HSE06 with spin–orbit coupling run on Cd0.3125Zn0.6875Se–Mg0.1875Zn0.8125Se heterointerface, coherently strained to (001)-oriented Zn0.75Cd0.25Se finished: conduction-band offset (Mg0.1875Zn0.8125Se minus Cd0.3125Zn0.6875Se) = 0.362 eV, valence-band offset (Cd0.3125Zn0.6875Se minus Mg0.1875Zn0.8125Se) = 0.148 eV, calculated bandgap of Cd0.3125Zn0.6875Se = 1.91 eV, calculated bandgap of Mg0.1875Zn0.8125Se = 2.42 eV